Computed values

NiAlPSe (space group R3m) / LDA / unit cell volume (hexagonal axes, 12 atoms) 225.2 Å³ / volume per atom 18.77 Å³
BaAsO3 (space group Fm-3m, #225) / PBEsol / unit cell volume (Z = 8) 516.0 Å³ / volume per atom 12.90 Å³
Cd2BaSb2 (space group P-3m1, #164) / PBEsol / unit cell volume (5 atoms) 157.3 Å³
NiV (space group P21/m, #11) / SevenNet-l3i5 (machine-learned potential) / unit cell volume 47.09 Å³ / number of atoms in the cell 4